KBC9N3F5 in P2_1/c was studied in DFT-r2SCAN, where its elastic constant C11 equals 21.1 GPa, its elastic constant C12 equals 9.4 GPa, its elastic constant C13 equals 8.7 GPa, its elastic constant C22 equals 15.3 GPa, its elastic constant C23 equals 5.2 GPa and its elastic constant C33 equals 18.2 GPa. Within DFT-r2SCAN, La6CrO12 in R-3 is found to have an elastic constant C15 of -0.7 GPa. NpSe3 in P21/m was studied in r2SCAN+rVV10, where its elastic constant C44 equals 15.4 GPa, its elastic constant C55 equals 7.7 GPa, its elastic constant C66 equals 19.1 GPa, its elastic constant C15 equals 0.0 GPa, its elastic constant C25 equals 0.7 GPa and its elastic constant C35 equals 1.5 GPa. Within DFT-r2SCAN, YbRu3B2 in P6/mmm is found to have an elastic constant C11 of 336 GPa, an elastic constant C12 of 195 GPa, an elastic constant C13 of 147 GPa, an elastic constant C33 of 408 GPa and an elastic constant C44 of 125 GPa. Within DFT-r2SCAN, CaAg2Se2 in P-3m1 is found to have an elastic constant C11 of 90.0 GPa, an elastic constant C12 of 43.5 GPa, an elastic constant C13 of 39.7 GPa, an elastic constant C33 of 87.7 GPa, an elastic constant C44 of 25.8 GPa and an elastic constant C14 of 6.2 GPa. Li2Ba2ThSe5 in C2/m was studied in r2SCAN+rVV10, where its elastic constant C44 equals 25.2 GPa, its elastic constant C55 equals 17.2 GPa, its elastic constant C66 equals 30.8 GPa, its elastic constant C15 equals 2.8 GPa, its elastic constant C25 equals -0.2 GPa and its elastic constant C35 equals 5.6 GPa. Within r2SCAN+rVV10, C12H14BrCuN2 in P-1 is found to have an elastic constant C24 of -5.5 GPa, an elastic constant C25 of -3.9 GPa, an elastic constant C26 of 5.6 GPa, an elastic constant C34 of -3.9 GPa, an elastic constant C35 of -7.8 GPa and an elastic constant C36 of 1.4 GPa. Within DFT-r2SCAN, Zr2MoO4(PO4)2 in Pbcn is found to have an elastic constant C11 of 84.0 GPa, an elastic constant C12 of 30.8 GPa, an elastic constant C13 of 32.8 GPa, an elastic constant C22 of 137 GPa, an elastic constant C23 of 73.2 GPa and an elastic constant C33 of 146 GPa. Mg6PtIn2 in P-62m was studied in DFT-r2SCAN, where its elastic constant C11 equals 98.6 GPa, its elastic constant C12 equals 32.4 GPa, its elastic constant C13 equals 37.3 GPa, its elastic constant C33 equals 53.9 GPa and its elastic constant C44 equals 23.3 GPa. Within r2SCAN+rVV10, Cu2HgSnTe2Se2 in C2 is found to have an elastic constant C46 of -0.3 GPa. AsOBr in C2 was studied in r2SCAN+rVV10, where its elastic constant C46 equals -2.7 GPa. W2OF8 in P1 was studied in r2SCAN+U+rVV10, where its elastic constant C44 equals 16.9 GPa, its elastic constant C55 equals 21.3 GPa, its elastic constant C66 equals 8.6 GPa, its elastic constant C14 equals 1.9 GPa, its elastic constant C15 equals 2.2 GPa and its elastic constant C16 equals 3.1 GPa. Within r2SCAN+rVV10, ordered SrSe0.25S0.75 in C2/m is found to have an elastic constant C46 of -10.0 GPa. Within DFT-r2SCAN, CsO3 in P2_1/c is found to have an elastic constant C46 of -0.1 GPa. Within DFT-r2SCAN, CuIn2 in Fm-3m is found to have an elastic constant C11 of 113 GPa, an elastic constant C12 of 49.2 GPa and an elastic constant C44 of 34.9 GPa. BaPd3P in P4/nmm was studied in DFT-r2SCAN, where its elastic constant C11 equals 126 GPa, its elastic constant C12 equals 68.8 GPa, its elastic constant C13 equals 95.4 GPa, its elastic constant C33 equals 142 GPa, its elastic constant C44 equals 42.1 GPa and its elastic constant C66 equals 42.1 GPa. Within r2SCAN+rVV10, BaAu2Te2S6 in P-1 is found to have an elastic constant C11 of 20.1 GPa, an elastic constant C12 of 8.9 GPa, an elastic constant C13 of 9.0 GPa, an elastic constant C22 of 26.0 GPa, an elastic constant C23 of 11.8 GPa and an elastic constant C33 of 28.4 GPa. AgNb2F12 in P-1 was studied in r2SCAN+rVV10, where its elastic constant C11 equals 31.0 GPa, its elastic constant C12 equals 8.9 GPa, its elastic constant C13 equals 14.3 GPa, its elastic constant C22 equals 45.4 GPa, its elastic constant C23 equals 15.7 GPa and its elastic constant C33 equals 35.1 GPa. Within r2SCAN+U+rVV10, WF5 in C2/c is found to have an elastic constant C11 of 29.6 GPa, an elastic constant C12 of 13.8 GPa, an elastic constant C13 of 22.3 GPa, an elastic constant C22 of 36.1 GPa, an elastic constant C23 of 7.2 GPa and an elastic constant C33 of 90.8 GPa. Within DFT-r2SCAN, LaPdTl in P-62m is found to have an elastic constant C11 of 108 GPa, an elastic constant C12 of 63.5 GPa, an elastic constant C13 of 67.8 GPa, an elastic constant C33 of 98.1 GPa and an elastic constant C44 of 35.7 GPa. Within DFT-r2SCAN, Sc4Ga2Al5 in P2/m is found to have an elastic constant C11 of 177 GPa, an elastic constant C12 of 51.3 GPa, an elastic constant C13 of 44.1 GPa, an elastic constant C22 of 113 GPa, an elastic constant C23 of 66.5 GPa and an elastic constant C33 of 168 GPa. Cu3AsSe2S2 in Fmm2 was studied in DFT-r2SCAN, where its elastic constant C44 equals 41.2 GPa, its elastic constant C55 equals 40.3 GPa and its elastic constant C66 equals 19.4 GPa. V6SiP in Pm-3 was studied in DFT-r2SCAN, where its elastic constant C11 equals 347 GPa, its elastic constant C12 equals 149 GPa and its elastic constant C44 equals 107 GPa. Ta2CoSi2 in C2/m was studied in DFT-r2SCAN, where its elastic constant C46 equals 3.6 GPa. YHfCu in Cmcm was studied in DFT-r2SCAN, where its elastic constant C11 equals 131 GPa, its elastic constant C12 equals 47.8 GPa, its elastic constant C13 equals 62.8 GPa, its elastic constant C22 equals 152 GPa, its elastic constant C23 equals 49.4 GPa and its elastic constant C33 equals 151 GPa. Within r2SCAN+rVV10, Sr3TeS2 in Immm is found to have an elastic constant C11 of 87.4 GPa, an elastic constant C12 of 15.1 GPa, an elastic constant C13 of 38.8 GPa, an elastic constant C22 of 105 GPa, an elastic constant C23 of 14.4 GPa and an elastic constant C33 of 86.9 GPa. Within r2SCAN+rVV10, ZrTeSe in P3m1 is found to have an elastic constant C11 of 91.9 GPa, an elastic constant C12 of 19.8 GPa, an elastic constant C13 of 9.5 GPa, an elastic constant C33 of 37.6 GPa, an elastic constant C44 of 11.9 GPa and an elastic constant C14 of -3.4 GPa. Within DFT-r2SCAN, TiAgB in P-3m1 is found to have an elastic constant C11 of 310 GPa, an elastic constant C12 of 55.6 GPa, an elastic constant C13 of 79.5 GPa, an elastic constant C33 of 213 GPa, an elastic constant C44 of 53.5 GPa and an elastic constant C14 of -21.5 GPa. Within r2SCAN+rVV10, MnTe2S6 in C2/m is found to have an elastic constant C46 of 0.7 GPa. Within DFT-r2SCAN, Y6As2P3Se in C2/m is found to have an elastic constant C11 of 196 GPa, an elastic constant C12 of 30.7 GPa, an elastic constant C13 of 34.7 GPa, an elastic constant C22 of 166 GPa, an elastic constant C23 of 66.2 GPa and an elastic constant C33 of 160 GPa. Co3FeO8 in Cc was studied in r2SCAN+U, where its elastic constant C11 equals 285 GPa, its elastic constant C12 equals 106 GPa, its elastic constant C13 equals 78.0 GPa, its elastic constant C22 equals 282 GPa, its elastic constant C23 equals 73.6 GPa and its elastic constant C33 equals 167 GPa. Within DFT-r2SCAN, Tb(SO4)(OH) in P21/c is found to have an elastic constant C11 of 154 GPa, an elastic constant C12 of 55.3 GPa, an elastic constant C13 of 57.7 GPa, an elastic constant C22 of 95.0 GPa, an elastic constant C23 of 25.7 GPa and an elastic constant C33 of 144 GPa.